Calculated properties

Crystal	Space group	Method	Remark	Result
TiSnPt2Se8	P2/m, #10	optB88-vdW	-	unit cell volume 283.4 Å³; number of atoms in the cell 12; volume per atom 23.62 Å³
VCrH	Cm, #8	MACE-MPA-0 (machine-learned potential)	-	volume of the unit cell (Z = 2) 54.30 Å³; volume per atom 9.050 Å³
CdZnBr4	P-1, #2	PBE+D3(BJ)	-	unit cell volume (6 atoms) 162.6 Å³
Al6PSb4As	Pm	PET-OMat-S (machine-learned potential)	-	conventional cell volume 327.8 Å³; number of formula units Z 1
In4GaAs4Sb	I-4m2, #119	PBEsol	-	unit cell volume 565.2 Å³; number of atoms in the cell 20; volume per atom 28.26 Å³
La8CoNiRh2	Cmmm, #65	r2SCAN	-	unit cell volume (24 atoms) 778.1 Å³; volume per atom 32.42 Å³
romarchite (SnO)	-	LDA	-	unit-cell volume (4 atoms) 66.08 Å³
Ba2Fe13O22	Cmce, #64	PET-OMat-S (machine-learned potential)	-	unit cell volume (Z = 4) 1720 Å³; volume per atom 11.62 Å³
La2TiCo16	R3m	r2SCAN	-	volume of the unit cell (hexagonal axes) 762.7 Å³; number of formula units Z 3; volume per atom 13.38 Å³
CdZn2O3	Cmc21, #36	r2SCAN+rVV10	-	conventional cell volume (24 atoms) 311.3 Å³; volume per atom 12.97 Å³
CaRh2C2	Fddd, #70	r2SCAN	-	cell volume 544.1 Å³; number of atoms in the cell 40
Ti3Ag	P63/mmc, #194	EAM (force field)	-	cell volume V 143.7 Å³; number of atoms in the cell 8
Sn2S2SeTe	Pm, #6	SevenNet-l3i5 (machine-learned potential)	doubtful: it relaxed to a cell whose proportions differ from the given one's by over 8%	unit cell volume 180.3 Å³; number of atoms in the cell 6; volume per atom 30.04 Å³
In5AlN4P2	Cm, #8	PET-OMat-S (machine-learned potential)	-	unit cell volume 431.1 Å³; number of formula units Z 2
Ti2NCl	P-6m2	PBE	-	unit cell volume (Z = 1) 50.07 Å³
CaCu2Ge2	I4/mmm	PBE	-	volume of the conventional unit cell (10 atoms) 179.1 Å³
Bi2SeS2	R-3m, #166	rev-vdW-DF2	-	conventional cell volume (hexagonal axes) 408.0 Å³; number of formula units Z 3
Co4NiAu	P4/mmm, #123	MACE-MPA-0 (machine-learned potential)	-	unit-cell volume (Z = 1) 73.90 Å³
LaMn4Sn2	P42/mnm	r2SCAN	-	unit cell volume (14 atoms) 296.9 Å³
Pd2Si	Fm-3m, #225	MS1	-	cell volume V (12 atoms) 181.0 Å³
KNiO6I	P312, #149	HSE06	-	unit-cell volume (Z = 1) 129.0 Å³
wurtzite InSb	-	PET-OMat-S+D3(BJ) (machine-learned potential)	-	conventional cell volume (4 atoms) 140.5 Å³
CuNb3O8	C2/c, #15	HSE06	-	cell volume V (48 atoms) 564.7 Å³; volume per atom 11.76 Å³
K3MnBrF6	P4/mbm	r2SCAN+U	-	cell volume (Z = 2) 411.4 Å³
Cs3Hf12N16	R-3m, #166	r2SCAN+rVV10	-	volume of the conventional unit cell (hexagonal axes) 1370 Å³; number of formula units Z 3
RbCuO	I4/mmm, #139	r2SCAN	-	volume of the unit cell (Z = 8) 522.9 Å³; volume per atom 21.79 Å³
YMgRh2Ge2	P-3m1, #164	r2SCAN	-	unit cell volume (6 atoms) 104.6 Å³
HgPbSTe	R3m, #160	PET-MAD-S 1.6 (machine-learned potential)	-	unit-cell volume (hexagonal axes, Z = 3) 397.5 Å³; volume per atom 33.12 Å³
HfTi3O8	P2	PBEsol	-	unit cell volume 127.5 Å³; number of formula units Z 1
Cd4MgS5	I-4m2, #119	r2SCAN	-	unit cell volume (20 atoms) 496.4 Å³
V4W5Mo2	C2/m, #12	r2SCAN	-	conventional cell volume 327.1 Å³; number of atoms in the cell 22
Pd5AgAu12	C2/m, #12	r2SCAN	-	volume of the conventional unit cell (Z = 2) 601.6 Å³; volume per atom 16.71 Å³